Calculated properties

Calculations on KPtH2Cl8 in P-1 with r2SCAN+rVV10 yield a volume of the unit cell (12 atoms) of 278.8 Å³.
Calculations on Li4SrSe2I2 in P4/mmm with PET-OMAD-S (machine-learned potential) yield a cell volume of 246.0 Å³ and a number of atoms in the cell of 9.
With DFT (r2SCAN), we obtain for HgZnS2 in Pmn21 a unit-cell volume (8 atoms) of 179.9 Å³.
Calculations on KCuFe2S4 in P2 with DFT (r2SCAN) yield a unit-cell volume (Z = 1) of 190.7 Å³.
With DFT (r2SCAN), we obtain for Sr2Zn3Si in Fmmm a cell volume V (Z = 8) of 1171 Å³.
With r2SCAN+D4, we obtain for ordered ZnTe0.2S0.4Se0.4 in P1 a cell volume of 221.8 Å³ and a number of atoms in the cell of 10.
With hybrid DFT (HSE06), we obtain for LiGaWMo2O8 in Cm a volume of the unit cell of 265.2 Å³, a number of formula units Z of 2 and a volume per atom of 10.20 Å³.
Calculations on MgCd3Te4 in P21/m with optPBE-vdW yield a unit cell volume of 466.1 Å³ and a number of formula units Z of 2.
With DFT-PBE, we obtain for NiAgIn4 in I422 a unit cell volume (Z = 2) of 253.5 Å³.
Calculations on scheelite-type HoVO4 with DFT (r2SCAN) yield a unit-cell volume of 278.4 Å³, a number of formula units Z of 4 and a volume per atom of 11.60 Å³.
Calculations on InGa2AlSb2As2 in Cm with PET-MAD-S 1.6 (machine-learned potential) yield a volume of the unit cell of 437.0 Å³, a number of formula units Z of 2 and a volume per atom of 27.31 Å³.
With r2SCAN+rVV10, we obtain for RbVOBr3Cl in P1 a unit cell volume of 185.5 Å³, a number of atoms in the cell of 7 and a volume per atom of 26.51 Å³.
Calculations on VMn2Sn in Fm-3m with PET-OMat-S (machine-learned potential) yield a cell volume V of 219.0 Å³, a number of formula units Z of 4 and a volume per atom of 13.69 Å³.
Calculations on SrCdSi in P63/mmc with DFT (r2SCAN) yield a volume of the conventional unit cell of 159.3 Å³, a number of formula units Z of 2 and a volume per atom of 26.55 Å³.
Calculations on PtGaGe in F-43m with r2SCAN+SOC yield a cell volume of 211.7 Å³ and a number of formula units Z of 4.
Calculations on BaZrAg in P4/nmm with DFT (r2SCAN) yield a unit-cell volume of 186.1 Å³, a number of atoms in the cell of 6 and a volume per atom of 31.01 Å³.
With vdW-DF-cx, we obtain for V2W3 in R-3m a unit cell volume (hexagonal axes) of 221.3 Å³ and a number of atoms in the cell of 15.
With DFT-PBE, we obtain for Ni4N in Pm-3m a volume of the unit cell (Z = 1) of 51.90 Å³.
With HSE03, we obtain for Sc3Li4 in I4/mmm a cell volume of 300.4 Å³ and a number of atoms in the cell of 14.
Calculations on EuCuSn in P63/mmc with r2SCAN+rVV10 yield a volume of the unit cell (6 atoms) of 144.8 Å³.
Calculations on CaCP2 in R-3m with DFT (r2SCAN) yield a unit cell volume (hexagonal axes, 12 atoms) of 324.4 Å³.
With DFT-PBEsol, we obtain for Fe2Co3PdNi2 in Cmmm a unit-cell volume of 178.9 Å³ and a number of formula units Z of 2.
With DFT (r2SCAN), we obtain for rock-salt GeTe in Fm-3m a unit cell volume (8 atoms) of 211.3 Å³ and a volume per atom of 26.41 Å³.
With DFT (r2SCAN), we obtain for RaMgSi in P4/nmm a cell volume V of 180.1 Å³ and a number of atoms in the cell of 6.
With DFT (LDA), we obtain for hexagonal GeSb2Te4 a unit cell volume (hexagonal axes) of 603.6 Å³ and a number of formula units Z of 3.
With r2SCAN+rVV10, we obtain for Co3AsP in Pmm2 a conventional cell volume of 59.90 Å³ and a number of atoms in the cell of 5.
Calculations on ScZr4N6 in C2/m with DFT (r2SCAN) yield a unit cell volume (22 atoms) of 281.8 Å³.
With DFT-PBEsol, we obtain for Yb6O6SeS2 in P-31m a cell volume V of 229.8 Å³, a number of formula units Z of 1 and a volume per atom of 15.32 Å³.
With MACE-MPA-0 (machine-learned potential), we obtain for cubic perovskite YAlO3 in Pm-3m a unit cell volume (Z = 1) of 51.12 Å³.
Calculations on Be3Zn3S4Te2 in P3m1 with BEEF-vdW yield a unit cell volume (Z = 1) of 243.7 Å³.
Calculations on Ac6AsS5 in P63/mmc with DFT (r2SCAN) yield a volume of the unit cell of 703.0 Å³ and a number of formula units Z of 2.
With DFT (r2SCAN), we obtain for Nb4Mn in I4/m a unit-cell volume of 165.4 Å³, a number of atoms in the cell of 10 and a volume per atom of 16.54 Å³.